cubic Cu2GaZn (Fm-3m, cubic); r²SCAN; unscreened plasma energy of the conduction electrons: 8.66 eV; ħω of the lowest plasmon: 14.11 eV; plasmonic quality factor −ε_1/ε_2 at 633 nm: 0.13; solar absorptance α_s (opaque): 28 %; visible transmittance T_vis at a film thickness of 10 nm: 15 %; mean imaginary dielectric constant ε₂ due to interband transitions at wavelengths of 800 to 2500 nm: 4.0
cubic CaF2(110)/cubic SrMnO3(110) interface; r2SCAN+rVV10; interface separation energy: 0.884 J m⁻²; shortest nearest-neighbor distance across the interface: 2.28 Å; interfacial dipole energy: -1.42 eV
Cu4Cd2SiGeS8 (Pm); WC; calculated VBM–CBM gap: 0.65 eV
triclinic AlCl4Hg2Tl (P1, triclinic); r2SCAN+rVV10; hull distance: 74 meV per atom; crystal binding energy relative to isolated atoms: 2.81 eV per atom; ρ: 5.66 g cm⁻³; formation enthalpy with spin-orbit coupling: -1.166 eV per atom
monoclinic CeRb3S6U2 (C2/m, monoclinic); r2SCAN+rVV10; spin splitting between the valence band edges: 2.71 eV; E_CBM(opposite spin) − E_CBM: 0.37 eV
orthorhombic AgCd2GaTe4 (Pmn2_1, orthorhombic); r2SCAN+D4; E_form: -0.42 eV per atom
monoclinic Ag2CdSSe3Si (Cm, monoclinic); r2SCANh; atomic volume: 24.7 Å3/atom
Cs3InO3 (P21/c); r2SCAN+rVV10; shear modulus of elasticity: 11.8 GPa; E: 32.0 GPa; lateral contraction ratio ν: 0.35; ρ: 5.43 g cm⁻³; bulk modulus (K): 34.6 GPa; universal anisotropy index (5G_V/G_R + K_V/K_R − 6): 0.87